Calculated properties

crystal  space group  method  result
MgZrSn  Pnma, no. 62  r2SCAN  magnitude of the Zr quadrupole coupling constant 5.46 MHz; position of the highest-frequency peak in the zirconium NQR spectrum 1.53 MHz; EFG Vzz (Sn) 9.37 ×10²¹ V/m²; Sn quadrupolar asymmetry parameter ηQ 0.27
Li2MnSiO4  Pnma, no. 62  r2SCAN+U  magnitude of the Mn quadrupole coupling constant 29.9 MHz; position of the highest-frequency peak in the manganese NQR spectrum 8.49 MHz; EFG Vzz (Si) 0.46 ×10²¹ V/m²; Si quadrupolar asymmetry parameter ηQ 0.36